Formula & Symmetry & Method & Result \\
\hline
Ti$_{2}$Ta$_{3}$Ru$_{5}$ & R$\bar{3}$m & DFT (PBE) & total spin moment 0.00 μB/formula unit \\
A15 V$_{3}$Sn & - & PBE+D3 & total spin moment 0.00 μB/formula unit \\
Ti$_{2}$Bi$_{2}$N & P$\bar{3}$m1 & r2SCAN meta-GGA & total spin moment per formula unit 0.00 μB \\
SrZnSi & P$\bar{6}$m2 & revTPSS & net magnetic moment per f.u. 0.00 μB \\